Simulation summary

Ti7W5 (Cmmm), -1.5% biaxial strain in the (001) plane
functional: PBEsol
DOS within ~0.4 eV of EF: 1.369 states/eV per atom
energy difference ΔE with respect to the unstrained lattice: 6.901 meV per atom
average in-plane stress (tensile positive): -4.231 GPa

Hf3ZrSe7Te (P3m1, trigonal)
functional: rev-vdW-DF2
DOS within ~0.4 eV of EF: 0.187 states/eV per atom

Ag4CuIn (Cm, monoclinic), neutral H interstitial (H_i), 36-atom cell
functional: OFR2
DOS within ~0.4 eV of EF: 0.269 states/eV per atom

YB6 (Pm-3m, cubic), In on the Y site (InY), 1 in 8
functional: HISS
DOS within ~0.4 eV of EF: 0.092 states/eV per atom

L12 Fe3Ge, Li on the Ge site (LiGe), 1 in 8
functional: PBEsol
DOS within ~0.4 eV of EF: 0.766 states/eV per atom
electron spin polarization in an energy window around EF: -43.44 %
largest local spin magnetic moment μ_spin: 2.280 μB

SrCa2Pt9 (C2/m, monoclinic)
functional: r2SCAN+SOC
DOS within ~0.4 eV of EF: 0.557 states/eV per atom

Hf2CSe (R3m, rhombohedral)
functional: HSE03
DOS within ~0.4 eV of EF: 0.127 states/eV per atom

In6AlP3As4 (R3m, rhombohedral), at 2 GPa
functional: r2SCAN
DOS within ~0.4 eV of EF: 0.393 states/eV per atom

HfNb2VC4 (I4/mmm, tetragonal), neutral Nb antisite on the Hf site (Nb_Hf), 32-atom cell
functional: r2SCAN
DOS within ~0.4 eV of EF: 0.420 states/eV per atom

A15 Cr3Pt
functional: PBEsol
DOS within ~0.4 eV of EF: 1.368 states/eV per atom

TaSnSSe3 (P3m1, trigonal), neutral Sn antisite on the Ta site (SnTa), 24-atom cell
functional: HSE06+D3(BJ)
DOS within ~0.4 eV of EF: 0.154 states/eV per atom

IrC2 (Immm, orthorhombic), on the lattice of IrB2
functional: r2SCAN
DOS within ~0.4 eV of EF: 0.459 states/eV per atom
maximum zone-centre phonon frequency ω_max of the modelled cell: 1036 1/cm

La12CoAuIn4 (P-62m, hexagonal)
functional: HSE06
DOS within ~0.4 eV of EF: 0.954 states/eV per atom

Ca2Cu8Sb3As (Amm2, orthorhombic)
functional: r2SCAN
DOS within ~0.4 eV of EF: 0.240 states/eV per atom
formation energy referenced to the P42/mnm phases of CaCu4Sb2 and CaCu4As2: 6.176 meV per atom

Pd2Au7 (P-31m, trigonal)
functional: r2SCAN
DOS within ~0.4 eV of EF: 0.350 states/eV per atom

Mn2Rh5Cu (I4/mmm), at 8 GPa
functional: r2SCAN
remark: not the ground state
DOS within ~0.4 eV of EF: 1.043 states/eV per atom
electron spin polarization in an energy window around EF: -3.00 %
largest local spin magnetic moment μ_spin: 3.549 μB

Cu3Au-type CrPt3
functional: r2SCAN
DOS within ~0.4 eV of EF: 1.075 states/eV per atom
electron spin polarization in an energy window around EF: 51.16 %
largest local spin magnetic moment μ_spin: 3.111 μB
expt.: ordered moment 2.22 μB (for Cr, 300 K, ordered alloy)

NbMo3S2Se6 (P3m1)
functional: PBEsol
DOS within ~0.4 eV of EF: 0.224 states/eV per atom

Rh7Ni (Fm-3m, cubic), neutral Rh vacancy (VRh) (next to 2 Ni and 10 Rh), 32-atom cell
functional: LDA
DOS within ~0.4 eV of EF: 1.575 states/eV per atom

Ta2NbMoSe8 (P-6m2, hexagonal)
functional: r2SCAN+rVV10
DOS within ~0.4 eV of EF: 0.514 states/eV per atom

Nb4W5 (I4/mmm, tetragonal)
functional: LDA
DOS within ~0.4 eV of EF: 0.626 states/eV per atom

Ca2Rh3Pt (R-3m, rhombohedral), Ni on the Rh site (NiRh), 1 in 12
functional: PBEsol
DOS within ~0.4 eV of EF: 0.820 states/eV per atom

Pt5NiP (P4/mmm, tetragonal)
functional: vdW-DF
DOS within ~0.4 eV of EF: 1.000 states/eV per atom
largest local spin magnetic moment μ_spin: 0.783 μB

YCoNi3Sn6 (Cm, monoclinic), -3% biaxial strain in the (001) plane, other dimensions held
functional: PBEsol
DOS within ~0.4 eV of EF: 0.528 states/eV per atom
energy difference ΔE with respect to the unstrained lattice: 26.75 meV per atom
average in-plane stress (tensile positive): -8.204 GPa